Compound, Space group, System, Theory, Result
Zn3AuCaSr, "Cm, #8", -, DFT-LDA, average DOS within approximately ±0.4 eV of the Fermi level 0.580 states/eV per atom
Ta2WPt, Ama2, -, DFT (PBEsol), average DOS within approximately ±0.4 eV of the Fermi level 0.982 states/eV per atom; mixing enthalpy with respect to Pm-3n W3Pt and Pm-3n Ta3Pt -5.233 meV/atom
RhCo3Sb8, "P1, #1", -, DFT (PBEsol), average DOS within approximately ±0.4 eV of the Fermi level 0.265 states/eV per atom; mixing enthalpy with respect to P21/c RhSb2 and P21/c CoSb2 6.912 meV/atom
Ta5Nb5C2N3, P3m1, "Ge substituting for C (site 1 of 2), 25% Ge", r²SCAN+SOC, average DOS within approximately ±0.4 eV of the Fermi level 0.434 states/eV per atom
Al6VTa, "Cmmm, #65", -, DFT (PBEsol), average DOS within approximately ±0.4 eV of the Fermi level 0.248 states/eV per atom; energy relative to the P4/mmm ordering 1.127 meV/atom
Mo3V3Si2, "R-3, #148", 2/2 superlattice, r2SCAN meta-GGA, average DOS within approximately ±0.4 eV of the Fermi level 0.470 states/eV per atom
Cr3Si-type V3Ge, -, "Rh_Ge, site fraction 1/8", r2SCAN meta-GGA, average DOS within approximately ±0.4 eV of the Fermi level 1.056 states/eV per atom
CuNb2, "P4/nmm, #129", -, HSE06 hybrid DFT, average DOS within approximately ±0.4 eV of the Fermi level 0.565 states/eV per atom
CuAu2CoGe2, "C2/m, #12", with the lattice vectors of CoAu2CuSn2, SOGGA, average DOS within approximately ±0.4 eV of the Fermi level 0.715 states/eV per atom; maximum site-projected spin moment 1.127 μB
ordered PtSe1.2Te0.8, "P-3m1, #164", "+1.5% uniaxial deformation along [1-100], cell otherwise fixed", r²SCAN+D3(BJ), average DOS within approximately ±0.4 eV of the Fermi level 0.338 states/eV per atom; strain energy per atom 2.683 meV/atom; tension-positive uniaxial stress 2.546 GPa
C10H6Cl2AuI4N2, "P-1, #2", "(001) biaxial strain, ε = -1%", r²SCAN+rVV10, average DOS within approximately ±0.4 eV of the Fermi level 0.112 states/eV per atom
Ag16RuCo, "C2/m, #12", -, HSE06 hybrid DFT, average DOS within approximately ±0.4 eV of the Fermi level 0.261 states/eV per atom; spin polarisation of the electronic states near the Fermi level -11.07 %; maximum site-projected spin moment 2.027 μB
Zr2Cu2GeSiSb2, P-4m2, "neutral Si vacancy, 32-atom cell", DFT-LDA, average DOS within approximately ±0.4 eV of the Fermi level 0.269 states/eV per atom
Ir5Sn7, I4mm, "Pt substituting for Ir (9-fold site), 1 in 15", r²SCAN+rVV10, average DOS within approximately ±0.4 eV of the Fermi level 0.313 states/eV per atom
WMoB, "P4/nbm, #125", 2/2 superlattice, DFT (PBEsol), average DOS within approximately ±0.4 eV of the Fermi level 0.585 states/eV per atom; G_VRH 160.7 GPa; modulus of elasticity (Hill average) 414.6 GPa; νH 0.290; longitudinal wave velocity of the polycrystalline aggregate 6.378 km s⁻¹; aggregate shear-wave velocity VS 3.467 km s⁻¹
VSSe, "Cm, #8", alternating spin-up and spin-down (010) planes, rev-vdW-DF2, average DOS within approximately ±0.4 eV of the Fermi level 0.755 states/eV per atom; maximum site-projected spin moment 0.002 μB; energy difference E − EFM (reference initialized as FM) 10.75 meV per V atom